| Crystal | Space group | Case | Theory | Density of states within about 0.2 eV of the Fermi level [states/eV per atom] | Mean Fermi velocity [10⁵ m/s] |
|---|---|---|---|---|---|
| BP | P63/mmc | - | WC | 0.269 | 10.49 |
| fcc Ir | Fm-3m | at 12 GPa | DFT (PBE) | 0.919 | 7.889 |